First-principles data

With r2SCAN+D4, we obtain for C2 Hg1 N2 in I4̄2d a unit cell volume (40 atoms) of 808.0 Å³.

Calculations on Al1 Ba1 La1 S4 in P2₁/m with r2SCAN+rVV10 yield a conventional cell volume of 358.7 Å³ and a number of formula units Z of 2.

Calculations on Ge2 La1 Ni2 Ti1 in P3̄m1 with DFT-PBEsol yield a volume of the unit cell of 101.3 Å³ and a number of formula units Z of 1.

With rev-vdW-DF2, we obtain for 2H-WTe2 in P63/mmc a cell volume V (Z = 2) of 154.1 Å³ and a volume per atom of 25.68 Å³.